{"formula": "CaFe2O4-type MgAl2O4", "xc": "DFT-r2SCAN", "net magnetic moment μ [μB/atom]": 0.00}
{"formula": "Al4 Hf1 Mg1 Ti1 Zn1", "sg": "Pmm2", "xc": "DFT-r2SCAN", "net magnetic moment μ [μB/atom]": 0.00}